* Be2Sn2As3P (space group C2), point defect V_Sn: r2SCAN with HSE06 band edges transition level above valence band (+1/0) 0.13 eV, transition level below conduction band (+1/0) 1.24 eV
* Ba3SnTeS4 (space group Cmcm), F on Te's site, in the growth that favours it most: r2SCAN+rVV10 with HSE06 band edges formation energy with Fermi level in mid gap 1.55 eV
* CaCdZn2S4 (space group Amm2): r2SCAN+D3(BJ)-ATM lowest optical phonon at the zone centre (negative if imaginary) 46.56 cm⁻¹, mean electronic relative permittivity 5.021, long-wavelength refractive index (mean over directions) 2.241
* Li2ZnSiO4 (space group Pmn21): r2SCAN shifted to the HSE06 gap onset of direct absorption at 1 per μm 6.29 eV, theoretical onset above band gap 0.41 eV, onset of direct absorption at 10 per μm 6.81 eV, direct absorption at 589 nm 0.00 per μm, efficiency of an ideal solar cell 0.5 μm thick by direct absorption 0.0 %
* C4H5O4NS (space group P-1): r2SCAN+rVV10 electrons per atom (filled shells, C 2p) 2.6, band centre from the valence band top (filled shells, C 2p) -4.61 eV, electrons per atom (filled shells, H 1s) 0.6, band centre from the valence band top (filled shells, H 1s) -5.17 eV, electrons per atom (filled shells, O 2p) 4.6, band centre from the valence band top (filled shells, O 2p) -3.64 eV
* Ca2Au4Zn3Sn (space group P-4m2): DFT-r2SCAN shear modulus 13.1 GPa, Young's modulus 37.2 GPa, Poisson ratio 0.42, density 9.39 g/cm³, hydrostatic bulk modulus 71.7 GPa, universal anisotropy index 1.0
* Hf2S3Se (space group P21/m), nanosheet, 1L: r2SCAN+rVV10 surface electron affinity 5.09 eV
* SiSe2 (space group I4/mcm), point defect P_Si: r2SCAN+rVV10 with HSE06 band edges zero phonon line (electron capture at charge +1) 1.44 eV, relaxation energy (electron capture at charge +1) 0.41 eV, mean phonon energy (electron capture at charge +1) 30 meV, lower bound on the Huang Rhys factor (electron capture at charge +1) 13.4, classical barrier to nonradiative capture (electron capture at charge +1) 0.66 eV, emission peak if radiative (electron capture at charge +1) 1.04 eV
* Ag-Au-Sn compound AgAuSn2 (space group P21/m): DFT-r2SCAN width of hyperbolic range 0.00 eV, mean interband ε2 from 800 to 2500 nm 64
* thallium barium uranium sulfide (Tl3Ba2US6) (space group C2/m): r2SCAN+rVV10 nearest neighbours (U–S) 2.62 Å, nearest neighbours (Tl–S) 3.06 Å, nearest neighbours (Ba–S) 3.11 Å
* zinc manganese aluminum sulfide (Zn2MnAl3S8) (space group R-3m), temp. 600 K: DFT-r2SCAN frequency below which heat is carried (50%) 60 cm-1, frequency below which heat is carried (90%) 174 cm-1
* cesium dysprosium zinc telluride (CsDyZnTe3) (space group Cmcm): r2SCAN+rVV10 rms displacement along one axis at 298 K (Cs) 0.158 Å, rms displacement along one axis at 298 K (Dy) 0.114 Å, rms displacement along one axis at 298 K (Zn) 0.132 Å, rms displacement along one axis at 298 K (Te) 0.115 Å
* potassium gallium chloride (KGa2Cl7) (space group Pna21): r2SCAN + spin-orbit coupling valence spin splitting 0.00 meV, conduction spin splitting 0.00 meV
* Mg5PbSSe5 (space group R3), keeping the Mg5HgSSe5 lattice: DFT-HSE06 theoretical smallest direct gap 2.938 eV
* Pd-Cu-Al compound Pd2CuAl (space group Fm-3m): DFT-r2SCAN electrons per atom (filled shells, Pd 4d) 9.4, band centre from the Fermi level (filled shells, Pd 4d) -3.67 eV, electrons per atom (filled shells, Cu 3d) 9.8, band centre from the Fermi level (filled shells, Cu 3d) -2.63 eV, electrons per atom (filled shells, Al 3p) 2.2, band centre from the Fermi level (filled shells, Al 3p) -4.03 eV
* samarium iron germanide (SmFe2Ge2) (space group I4/mmm): DFT-r2SCAN bulk modulus 111 GPa